Task: estimate the B3LYP-D3(BJ) energies with OrbMol vibrations in transition-state theory result for the Me2N–GeMe3 precursor at a temperature of 130 °C.
Answer: log10 selectivity towards oxide 11.2